Computed values

With PET-OMat-S (machine-learned potential), we obtain for Pd4InGa3Sn4 (P-43m, cubic) a polycrystalline transverse sound velocity of 1.241 km/s and an elastic Debye temperature θD of 151.2 K.
With SevenNet-l3i5 (machine-learned potential), we obtain for Ca2Cu2SbAs (Imma, orthorhombic) a polycrystalline transverse sound velocity of 1.942 km/s and an elastic Debye temperature θD of 232.2 K.